Computed values

rhombohedral Mg3Pd4 intermetallic (R-3, No. 148) was studied in DFT (r2SCAN), where its formation energy relative to the convex hull equals 8 meV/atom, its cohesive energy of the solid equals 3.74 eV/atom, its N(E_F) equals 0.38 per eV per atom, its unenhanced Sommerfeld coefficient γ equals 6.16 mJ/(mol K²) and its density equals 7.64 g/cm^3.

hexagonal Zr2Fe3Ni intermetallic (P6_3/mmc, No. 194) was studied in DFT (r2SCAN), where its formation energy relative to the convex hull equals 61 meV/atom, its cohesive energy of the solid equals 5.20 eV/atom, its N(E_F) equals 0.61 per eV per atom, its unenhanced Sommerfeld coefficient γ equals 8.58 mJ/(mol K²) and its density equals 7.77 g/cm^3.

monoclinic Mg2Pt2Al intermetallic (C2/c, No. 15) was studied in DFT (r2SCAN), where its formation energy relative to the convex hull equals 50 meV/atom, its cohesive energy of the solid equals 4.55 eV/atom, its N(E_F) equals 0.23 per eV per atom, its unenhanced Sommerfeld coefficient γ equals 2.70 mJ/(mol K²), its density equals 8.78 g/cm^3 and its E_form (SOC) equals -0.857 eV/atom.

Within DFT (r2SCAN), hexagonal zirconium lead antimonide Zr5Pb3Sb (P6_3/mcm, No. 193) is found to have a formation energy relative to the convex hull of 0.0 meV/atom, a cohesive energy of the solid of 4.88 eV/atom, a N(E_F) of 0.41 per eV per atom, an unenhanced Sommerfeld coefficient γ of 8.82 mJ/(mol K²), a density of 9.57 g/cm^3 and an E_form (SOC) of -0.512 eV/atom.

hexagonal scandium oxide Sc3O (P6_3/mcm, No. 193) was studied in DFT (r2SCAN), where its formation energy relative to the convex hull equals 32 meV/atom, its cohesive energy of the solid equals 5.31 eV/atom, its N(E_F) equals 0.78 per eV per atom, its unenhanced Sommerfeld coefficient γ equals 7.32 mJ/(mol K²) and its density equals 3.42 g/cm^3.

orthorhombic TiCuNaSeS2 (Cmcm, No. 63) was studied in DFT (r2SCAN), where its formation energy relative to the convex hull equals 33 meV/atom, its cohesive energy of the solid equals 4.18 eV/atom, its N(E_F) equals 0.14 per eV per atom, its unenhanced Sommerfeld coefficient γ equals 1.98 mJ/(mol K²) and its density equals 4.00 g/cm^3.

Mg5In3 (Cmmm) was studied in DFT (r2SCAN), where its formation energy relative to the convex hull equals 5 meV/atom, its cohesive energy of the solid equals 2.09 eV/atom, its N(E_F) equals 0.37 per eV per atom, its unenhanced Sommerfeld coefficient γ equals 7.04 mJ/(mol K²) and its density equals 4.30 g/cm^3.

cubic cesium manganese hydride Cs3MnH6 (Fm-3m, No. 225) was studied in DFT (r2SCAN), where its formation energy relative to the convex hull equals 49 meV/atom, its cohesive energy of the solid equals 2.12 eV/atom, its N(E_F) equals 0.22 per eV per atom, its unenhanced Sommerfeld coefficient γ equals 5.2 mJ/(mol K²) and its density equals 3.81 g/cm^3.

Within DFT (r2SCAN), tetragonal Sc5NiPd4 intermetallic (P4/mmm, No. 123) is found to have a formation energy relative to the convex hull of 4 meV/atom, a cohesive energy of the solid of 4.94 eV/atom, a N(E_F) of 0.60 per eV per atom, an unenhanced Sommerfeld coefficient γ of 14.1 mJ/(mol K²) and a density of 6.76 g/cm^3.

Within DFT (r2SCAN), monoclinic Cu3SbS2 (C2/m, No. 12) is found to have a formation energy relative to the convex hull of 98 meV/atom, a cohesive energy of the solid of 3.50 eV/atom, a N(E_F) of 0.51 per eV per atom, an unenhanced Sommerfeld coefficient γ of 7.20 mJ/(mol K²), a density of 5.59 g/cm^3 and an E_form (SOC) of -0.142 eV/atom.

Ni2Ge (Pmmn) was studied in DFT (r2SCAN), where its formation energy relative to the convex hull equals 40 meV/atom, its cohesive energy of the solid equals 4.62 eV/atom, its N(E_F) equals 0.36 per eV per atom, its unenhanced Sommerfeld coefficient γ equals 2.52 mJ/(mol K²) and its density equals 8.96 g/cm^3.

Within r2SCAN+rVV10, orthorhombic cesium vanadium sulfide CsV2S3 (Cmcm, No. 63) is found to have a formation energy relative to the convex hull of 147 meV/atom, a cohesive energy of the solid of 4.55 eV/atom, a N(E_F) of 0.18 per eV per atom, an unenhanced Sommerfeld coefficient γ of 2.64 mJ/(mol K²) and a density of 3.55 g/cm^3.

La2Fe2Al2C (C2/m) was studied in DFT (r2SCAN), where its formation energy relative to the convex hull equals 107 meV/atom, its cohesive energy of the solid equals 4.79 eV/atom, its N(E_F) equals 0.81 per eV per atom, its unenhanced Sommerfeld coefficient γ equals 13.44 mJ/(mol K²) and its density equals 5.47 g/cm^3.

rhombohedral Sc3WFe8 intermetallic (R3m, No. 160) was studied in DFT (r2SCAN), where its formation energy relative to the convex hull equals 61 meV/atom, its cohesive energy of the solid equals 4.84 eV/atom, its N(E_F) equals 0.55 per eV per atom, its unenhanced Sommerfeld coefficient γ equals 15.5 mJ/(mol K²), its density equals 7.54 g/cm^3 and its E_form (SOC) equals -0.062 eV/atom.

Within DFT (r2SCAN), monoclinic Mg17PdZn11 intermetallic (Cm, No. 8) is found to have a formation energy relative to the convex hull of 30 meV/atom, a cohesive energy of the solid of 1.83 eV/atom, a N(E_F) of 0.30 per eV per atom, an unenhanced Sommerfeld coefficient γ of 20.3 mJ/(mol K²) and a density of 3.93 g/cm^3.

Within DFT (r2SCAN), tetragonal YMgPt2 intermetallic (P4/mmm, No. 123) is found to have a formation energy relative to the convex hull of 62 meV/atom, a cohesive energy of the solid of 5.37 eV/atom, a N(E_F) of 0.32 per eV per atom, an unenhanced Sommerfeld coefficient γ of 3.04 mJ/(mol K²), a density of 11.3 g/cm^3 and an E_form (SOC) of -1.026 eV/atom.

Cu2Fe3Ti(PO4)6 (P1) was studied in r2SCAN+U, where its formation energy relative to the convex hull equals 48 meV/atom, its N(E_F) equals 0.22 per eV per atom, its unenhanced Sommerfeld coefficient γ equals 18.7 mJ/(mol K²) and its density equals 3.52 g/cm^3.

cubic TiFe4Sn intermetallic (F-43m, No. 216) was studied in DFT (r2SCAN), where its formation energy relative to the convex hull equals 6 meV/atom, its cohesive energy of the solid equals 4.55 eV/atom, its N(E_F) equals 0.36 per eV per atom, its unenhanced Sommerfeld coefficient γ equals 5.04 mJ/(mol K²), its density equals 7.81 g/cm^3 and its E_form (SOC) equals -0.116 eV/atom.

Within r2SCAN+U, trigonal strontium iron niobium oxide Sr3Fe2NbO9 (P-3m1, No. 164) is found to have a formation energy relative to the convex hull of 13 meV/atom, a N(E_F) of 0.08 per eV per atom, an unenhanced Sommerfeld coefficient γ of 3.0 mJ/(mol K²) and a density of 5.55 g/cm^3.

Within DFT (r2SCAN), monoclinic RhPd6Ag intermetallic (C2/m, No. 12) is found to have a formation energy relative to the convex hull of 44 meV/atom, a cohesive energy of the solid of 4.09 eV/atom, a N(E_F) of 0.98 per eV per atom, an unenhanced Sommerfeld coefficient γ of 18.48 mJ/(mol K²) and a density of 11.65 g/cm^3.

Y7IrSe5 (Cmc21) was studied in r2SCAN+rVV10, where its formation energy relative to the convex hull equals 17 meV/atom, its cohesive energy of the solid equals 5.70 eV/atom, its N(E_F) equals 0.39 per eV per atom, its unenhanced Sommerfeld coefficient γ equals 12.1 mJ/(mol K²), its density equals 6.27 g/cm^3 and its E_form (SOC) equals -1.735 eV/atom.

CdSnSbAs (R3m) was studied in r2SCAN+rVV10, where its formation energy relative to the convex hull equals 22 meV/atom, its cohesive energy of the solid equals 2.76 eV/atom, its N(E_F) equals 0.018 per eV per atom, its unenhanced Sommerfeld coefficient γ equals 0.16 mJ/(mol K²), its density equals 5.71 g/cm^3 and its E_form (SOC) equals -0.095 eV/atom.

Within DFT (r2SCAN), cubic Sr2ZnIn intermetallic (Fm-3m, No. 225) is found to have a formation energy relative to the convex hull of 40 meV/atom, a cohesive energy of the solid of 2.22 eV/atom, a N(E_F) of 0.75 per eV per atom, an unenhanced Sommerfeld coefficient γ of 7.04 mJ/(mol K²) and a density of 4.66 g/cm^3.

Within DFT (r2SCAN), orthorhombic magnesium nickel antimonide MgNiSb (Pnma, No. 62) is found to have a formation energy relative to the convex hull of 108 meV/atom, a cohesive energy of the solid of 3.30 eV/atom, a N(E_F) of 0.47 per eV per atom, an unenhanced Sommerfeld coefficient γ of 3.30 mJ/(mol K²), a density of 6.24 g/cm^3 and an E_form (SOC) of -0.329 eV/atom.

BaAgAu2Si (P4/mmm) was studied in DFT (r2SCAN), where its formation energy relative to the convex hull equals 133 meV/atom, its cohesive energy of the solid equals 3.67 eV/atom, its N(E_F) equals 0.31 per eV per atom, its unenhanced Sommerfeld coefficient γ equals 3.60 mJ/(mol K²), its density equals 9.09 g/cm^3 and its E_form (SOC) equals -0.378 eV/atom.

monoclinic Au6Zn3Ga intermetallic (P2_1/m, No. 11) was studied in DFT (r2SCAN), where its formation energy relative to the convex hull equals 43 meV/atom, its cohesive energy of the solid equals 2.93 eV/atom, its N(E_F) equals 0.26 per eV per atom, its unenhanced Sommerfeld coefficient γ equals 6.1 mJ/(mol K²), its density equals 14.42 g/cm^3 and its E_form (SOC) equals -0.159 eV/atom.

FeCo3 (I4/mmm) was studied in DFT (r2SCAN), where its formation energy relative to the convex hull equals 108 meV/atom, its cohesive energy of the solid equals 4.71 eV/atom, its N(E_F) equals 0.61 per eV per atom, its unenhanced Sommerfeld coefficient γ equals 5.76 mJ/(mol K²) and its density equals 8.74 g/cm^3.

monoclinic Y4GePS2 (P2/m, No. 10) was studied in DFT (r2SCAN), where its formation energy relative to the convex hull equals 12 meV/atom, its cohesive energy of the solid equals 5.64 eV/atom, its N(E_F) equals 0.21 per eV per atom, its unenhanced Sommerfeld coefficient γ equals 3.92 mJ/(mol K²) and its density equals 4.75 g/cm^3.

rhombohedral YPd4CuIn2 intermetallic (R-3m, No. 166) was studied in DFT (r2SCAN), where its formation energy relative to the convex hull equals 53 meV/atom, its cohesive energy of the solid equals 4.26 eV/atom, its N(E_F) equals 0.39 per eV per atom, its unenhanced Sommerfeld coefficient γ equals 7.44 mJ/(mol K²) and its density equals 9.64 g/cm^3.

ZrVFe4 (F-43m) was studied in DFT (r2SCAN), where its formation energy relative to the convex hull equals 86 meV/atom, its cohesive energy of the solid equals 4.91 eV/atom, its N(E_F) equals 1.04 per eV per atom, its unenhanced Sommerfeld coefficient γ equals 14.70 mJ/(mol K²) and its density equals 7.30 g/cm^3.

tetragonal NdCoIn5 intermetallic (P4/mmm, No. 123) was studied in DFT (r2SCAN), where its formation energy relative to the convex hull equals 4 meV/atom, its N(E_F) equals 0.32 per eV per atom, its unenhanced Sommerfeld coefficient γ equals 5.32 mJ/(mol K²), its density equals 8.13 g/cm^3 and its total moment (4f moments not included) equals 0.00 μB per formula unit.

tetragonal barium platinum indium germanide BaPtIn2Ge (I4mm, No. 107) was studied in DFT (r2SCAN), where its formation energy relative to the convex hull equals 0.0 meV/atom, its cohesive energy of the solid equals 4.00 eV/atom, its N(E_F) equals 0.42 per eV per atom, its unenhanced Sommerfeld coefficient γ equals 4.90 mJ/(mol K²), its density equals 8.43 g/cm^3 and its E_form (SOC) equals -0.717 eV/atom.